GGA-PBEsol gives AlCe [Cmcm] (remark: doubtful) an Al-site bond length averaged over the 2 nearest neighbours of 2.640 angstrom.